Calculations on LiNiSi (P63/mmc) with r2SCAN meta-GGA yield a cell volume (Z = 2) of 68.88 Å³.